Computed values

With HSE06 hybrid DFT, we obtain for the (01-12) face of zinc tungsten fluoride (ZnWF6) (R-3, no. 148) (top layer half a plane of F, then 2 F and ZnW, from the bulk band edges) a surface electron affinity of 4.88 eV.
Calculations on intermetallic Y3Cu2Ag4 (C2/m, no. 12) with r2SCAN meta-GGA yield a reflectance (450 nm) of 41 %, a reflectance (550 nm) of 67 %, a reflectance (633 nm) of 74 % and a reflectance (650 nm) of 74 %.
With r2SCAN meta-GGA, we obtain for the (10-1) face of Sr3Si4P6 (P21/m, no. 11) (top layer SrSi, then 2 P) a calculated gap at face of 0.68 eV.
With evGW@r2SCAN, we obtain for NaNCO (R3m, no. 160) a calculated smallest direct gap of 9.023 eV.
Calculations on SnGeTe2 (Pm, no. 6) with r2SCAN+rVV10 yield a lattice thermal conductivity in its best direction at 300 K by the Boltzmann equation in r2SCAN of 2.93 W/(m K).
Calculations on Ge(001)/NiGe(010) heterointerface with Al atoms occupying Ge sites (at a coverage of 1.55 × 10¹⁴ atoms cm⁻²) with r2SCAN meta-GGA (remark: a lone dopant may differ; an idealized interface; this method failed its lab check) yield an energy relative to the main interface site (in place of Ge, in the interior of Ge) of 1.04 eV, an energy relative to the main interface site (in place of Ge, in the seventh atomic layer of Ge) of 1.01 eV, an energy relative to the main interface site (in place of Ge, in the third atomic layer of Ge) of 0.84 eV, an energy relative to the main interface site (in place of Ge, in the first atomic layer of Ge) of 0.38 eV, an energy relative to the main interface site (in place of Ge, in the second atomic layer of NiGe) of 0.11 eV and an energy relative to the main interface site (in place of Ge, in the third atomic layer of NiGe) of 0.00 eV.
Calculations on a La-for-Ca substitution (La_Ca) in barium calcium telluride (BaCa5Te6) (C2/m, no. 12) (4g position, fractional coordinates 0, 0.33, 0, growth environment where the defect forms most readily) with r2SCAN+rVV10 with HSE06 band edges (remark: further charges may be stable) yield a formation energy with Fermi level at valence band top (charge +1) of -1.67 eV and a formation energy with Fermi level at valence band top (charge 0) of 0.55 eV.
Calculations on intermetallic YTaFe2 (P4/mmm, no. 123) with r2SCAN meta-GGA yield an interband ε2 (0.5 eV) of 42, an interband ε2 (0.75 eV) of 34, an interband ε2 (1 eV) of 37, an interband ε2 (1.25 eV) of 26, an interband ε2 (1.5 eV) of 21 and an interband ε2 (2 eV) of 17.
Calculations on gadolinium bismuth selenide (GdBiSe3) (R3m, no. 160) with r2SCAN+rVV10 shifted to the HSE06 gap yield a calculated onset above band gap of 0.11 eV, an onset of direct absorption at 10 per μm of 2.28 eV, a direct absorption at 589 nm of 5.6 per μm and an efficiency of an ideal solar cell 0.5 μm thick by direct absorption of 26.9 %.
Calculations on ditellurium bromide (Te2Br) (Cm, no. 8) with r2SCAN+rVV10 yield a mean Bader charge (Te) of 0.25 e and a mean Bader charge (Br) of -0.51 e.
With r2SCAN, averaged at 300 K, over all directions, we obtain for Ga4GeS4 (Pa-3) a mean hole mass of 1.03 mₑ.
With r2SCAN+rVV10, from the Fermi surface, we obtain for Hg2SbF6 (I4/mmm) a mean plasma frequency of 1.38 eV.
With r2SCAN shifted to the HSE06 gap, we obtain for Li8Bi2Po (Immm) a refractive index at 589 nm (along a) of 3.50, a refractive index at 589 nm (along b) of 3.51 and a refractive index at 589 nm (along c) of 3.45.
Calculations on barium platinum oxide (BaPt2O6) (P-31m, no. 162) with r2SCAN meta-GGA yield a volume of 15.3 Å³/atom.
With r2SCAN meta-GGA, we obtain for a-S0.7Se0.25As0.05 (remark: a learned potential made the glass) a static dielectric constant of 5.67.
With HSE06 + SOC, we obtain for holes in AgCd2AlS4 (I-42m) a Seebeck coefficient at 900 K (doping 1e+18 per cm³) of 820 μV/K, a Seebeck coefficient at 900 K (doping 1e+19 per cm³) of 622 μV/K, a Seebeck coefficient at 900 K (doping 1e+20 per cm³) of 423 μV/K and a Seebeck coefficient at 900 K (doping 1e+21 per cm³) of 223 μV/K.